Calculations on SnSe2 (P63/mmc) with r²SCAN (remark: doubtful: it includes the strain energy of another functional's geometry) yield an energy relative to the octahedral (1T) structure of 282.2 meV/atom.